First-principles data

formula & symmetry & functional & orbital moments (spins along c, Sc) [μB] & orbital moments (spins along a, Sc) [μB] \\
\hline
ScRu4ZnGa2 & P4/mmm & r²SCAN + spin-orbit coupling & -0.002 & -0.003 \\